| Formula | Space group | Theory | Result |
|---|---|---|---|
| Zn2Fe3Ge | R-3m | PET-OMat-S (machine-learned potential) | cell volume (hexagonal axes, 18 atoms) 243.6 Å³; volume per atom 13.53 Å³ |
| Ca2P2S6 | P2_1/c, no. 14 | r2SCAN | cell volume 443.8 Å³; number of atoms in the cell 20 |
| lanthanum diarsenide | Cc, no. 9 | r2SCAN | cell volume 1227 Å³; number of formula units Z 16 |
| Mg2SnSiO6 | R3, no. 146 | r2SCAN | cell volume (hexagonal axes) 298.0 Å³; number of atoms in the cell 30 |
| Mg2Cd2ZnS3Se2 | P1 | r2SCAN | cell volume 242.8 Å³; number of atoms in the cell 10 |
| Ca2NiCoN2 | Pmmm, no. 47 | r2SCAN | cell volume 88.62 Å³; number of formula units Z 1 |
| Y2CoRu3 | R-3m | r2SCAN | cell volume (hexagonal axes, 18 atoms) 308.7 Å³ |
| Sn3As4 | P6_3/m, no. 176 | PBEsol | cell volume (Z = 2) 442.9 Å³; volume per atom 31.64 Å³ |
| TlHg2SbTe4 | R-3m, no. 166 | r²SCAN+rVV10 | cell volume (hexagonal axes) 1650 Å³; number of atoms in the cell 48 |
| SrSn2As2 | R-3m, no. 166 | optB88-vdW | cell volume (hexagonal axes, 15 atoms) 447.1 Å³ |
| Hf2ZrMoC4 | C2/m, no. 12 | PET-OMat-S (machine-learned potential) | cell volume 192.0 Å³; number of atoms in the cell 16 |
| strontium zirconate | R3m, no. 160 | PBE | cell volume (hexagonal axes) 219.3 Å³; number of formula units Z 3; volume per atom 14.62 Å³ |
| Lu2Cu2SrPbTe6 | Amm2, no. 38 | r2SCAN | cell volume 693.0 Å³; number of atoms in the cell 24 |
| LiTlO | R-3m, no. 166 | HSE06+D3 | cell volume (hexagonal axes, Z = 6) 271.5 Å³ |
| B2 TaRu | Pm-3m | PBE | cell volume 31.96 Å³; number of formula units Z 1 |
| SrGe2O4 | P-1, no. 2 | r2SCAN | cell volume 429.2 Å³; number of formula units Z 4 |